According to r²SCAN, AcPuN₂Br [P2₁/m, #11] has a number of electrons in occupied 6d states per Ac atom of 1.4, a DOS-weighted average of E − E_VBM over occupied Ac 6d states of -2.99 eV, a number of electrons in occupied 5f states per Ac atom of 0.4, a DOS-weighted average of E − E_VBM over occupied Ac 5f states of -2.70 eV, a number of electrons in occupied 6d states per Pu atom of 1.7 and a DOS-weighted average of E − E_VBM over occupied Pu 6d states of -3.08 eV. According to r²SCAN, La₃Pd₃Ge₈ [C2/m, #12] has a number of electrons in occupied 4s states per Ge atom of 1.4, an EF-referenced center of mass of the occupied Ge 4s partial DOS of -8.40 eV, a number of electrons in occupied 4p states per Ge atom of 2.6 and an EF-referenced center of mass of the occupied Ge 4p partial DOS of -3.07 eV. According to r²SCAN, Y₈As₃NSe₄ [R3̄m, #166] has a number of electrons in occupied 2p states per N atom of 4.2, an EF-referenced center of mass of the occupied N 2p partial DOS of -3.72 eV, a number of electrons in occupied 4p states per Se atom of 4.7 and an EF-referenced center of mass of the occupied Se 4p partial DOS of -4.67 eV. According to r²SCAN, Sc3Pt4Ge4 [Immm] has a number of electrons in occupied 3d states per Sc atom of 1.8, an EF-referenced center of mass of the occupied Sc 3d partial DOS of -2.40 eV, a number of electrons in occupied 5d states per Pt atom of 9.0, an EF-referenced center of mass of the occupied Pt 5d partial DOS of -4.15 eV, a number of electrons in occupied 4s states per Ge atom of 1.4 and an EF-referenced center of mass of the occupied Ge 4s partial DOS of -9.73 eV. According to r²SCAN+rVV10, CuTe2 [Pnnm] has a number of electrons in occupied 3d states per Cu atom of 9.7, an EF-referenced center of mass of the occupied Cu 3d partial DOS of -3.02 eV, a number of electrons in occupied 5s states per Te atom of 1.9, an EF-referenced center of mass of the occupied Te 5s partial DOS of -11.70 eV, a number of electrons in occupied 5p states per Te atom of 4.3 and an EF-referenced center of mass of the occupied Te 5p partial DOS of -3.45 eV. At the r²SCAN level, Hf6Pd7Ga16 [Fm-3m] shows a number of electrons in occupied 4p states per Ga atom of 2.2 and an EF-referenced center of mass of the occupied Ga 4p partial DOS of -4.19 eV. According to r²SCAN, Hf₃Ru₄Ga [R3̄m, #166] has a number of electrons in occupied 5d states per Hf atom of 2.8, an EF-referenced center of mass of the occupied Hf 5d partial DOS of -2.64 eV, a number of electrons in occupied 4d states per Ru atom of 7.4, an EF-referenced center of mass of the occupied Ru 4d partial DOS of -2.24 eV, a number of electrons in occupied 4s states per Ga atom of 1.1 and an EF-referenced center of mass of the occupied Ga 4s partial DOS of -7.04 eV. According to r²SCAN, CeAl₂Ge₂ [P3̄m1, #164] has a number of electrons in occupied 4s states per Ge atom of 1.2, an EF-referenced center of mass of the occupied Ge 4s partial DOS of -9.27 eV, a number of electrons in occupied 4p states per Ge atom of 3.1 and an EF-referenced center of mass of the occupied Ge 4p partial DOS of -3.37 eV.